DFT results

formula & space group & functional & formation energy per atom [eV per atom] \\
\hline
zinc silicon nitride & #166 & SevenNet-l3i5 (machine-learned potential) & -0.3 \\
ordered Zr0.2Ti0.8C & #87 & GGA-PBE & -0.8 \\
Hf4SiGe3S4 & I-42m & GGA-PBEsol & -1.2 \\
Na2(OH)2·H2O & #38 & r2SCAN+D3 & -1.3 \\
KCaLaF6 & #174 & r²SCAN & -4.1 \\
V5F12 & P-1 & r2SCAN+rVV10 & -3.2 \\
PbHfF6 & #166 & r²SCAN & -3.5 \\
Gd3Rh2B2N3 & #139 & r²SCAN & -1.3 \\